Calculated properties

Al<sub>4</sub>In<sub>2</sub>P<sub>3</sub>Sb<sub>3</sub> (space group P3m1, no. 156)
functional: DFT-PBEsol
frequency of the lowest Γ-point optical mode (negative values denote imaginary frequencies): 26.38 cm-1

Au2CuIn2Sn (space group R3m)
functional: PET-MAD-S 1.6 (machine-learned potential)
frequency of the lowest Γ-point optical mode (negative values denote imaginary frequencies): 24.43 cm-1

InBiAu<sub>2</sub>Cu (space group P3m1, no. 156)
functional: DFT (r2SCAN)
frequency of the lowest Γ-point optical mode (negative values denote imaginary frequencies): 27.81 cm-1

Cu4Sn (space group I4/m), -1.6% biaxial strain in the (001) plane
functional: PET-MAD-S 1.6 (machine-learned potential)
frequency of the lowest Γ-point optical mode (negative values denote imaginary frequencies): 103.2 cm-1